{"compound": "AlMo3N5", "space_group": "P2/c", "method": "DFT-r2SCAN", "formation energy [eV/atom]": -0.8}
{"compound": "CrMn6Co5", "space_group": "Cmmm", "method": "DFT-r2SCAN", "states at the Fermi level [per eV per atom]": 0.61}
{"compound": "Na3Cl2Br", "space_group": "P-3m1", "method": "PET-OMAD-S+D3(BJ) (machine-learned potential)", "volume [Å³/atom]": 22}
{"compound": "Hf5ZrZn2O2", "space_group": "Amm2", "system": "at 8 GPa", "method": "DFT-r2SCAN", "lattice constant a [Å]": 8.631, "lattice constant b [Å]": 3.319, "lattice constant c [Å]": 10.87, "density [g/cm³]": 12.23, "mean distance to the nearest neighbour [Å]": 2.327, "shortest distance from Zr to its first shell of neighbours [Å]": 2.253}